Calculated properties

We ran r²SCAN on ReSnF6 (R-3, #148) and found that its unit-cell volume (hexagonal axes) is 391.9 Å³ and its number of formula units Z is 3. We ran GGA-PBE on Zn3STe2 (P3m1, #156) and found that its unit cell volume is 156.8 Å³ and its number of atoms in the cell is 6. We ran GGA-PBE on ordered Na1.75Li0.25O (P-43m, #215) and found that its unit cell volume is 166.3 Å³ and its number of atoms in the cell is 12. We ran GFN1-xTB (tight binding) on Si2CN4 (Aea2, #41) and found that its unit-cell volume (28 atoms) is 400.9 Å³ and its volume per atom is 14.32 Å³. We ran r2SCAN+D3(BJ) on PdGeTe4 (P2/m) and found that its unit cell volume (Z = 1) is 158.6 Å³ and its volume per atom is 26.44 Å³. We ran r²SCAN on Pt2CoO6 (P-31m, #162) and found that its cell volume V is 104.3 Å³ and its number of atoms in the cell is 9. We ran r²SCAN on Sn2SbO6 (P42/mnm, #136) and found that its conventional cell volume (Z = 2) is 226.6 Å³. When V3Na5O8 (F222, #22) is calculated with r²SCAN, the unit cell volume (64 atoms) is 675.8 Å³.